Calculated properties

| formula | space group | method | total spin moment [μB per formula unit] |
|---|---|---|---|
| Cs2AgLuCl6 | Fm-3m | r²SCAN+rVV10 | 0.00 |